Calculated properties

When W$_5$Si$_3$(110)/SiO$_2$(110) [I$\bar{4}$2d], coincidence cell 2 is calculated with r2SCAN+rVV10, the shortest distance across is 1.90 Å.

We ran r2SCAN+rVV10 on CoSi(100)/GdVO$_4$(110) and found that its shortest distance across is 1.72 Å and its interface dipole is -0.15 eV.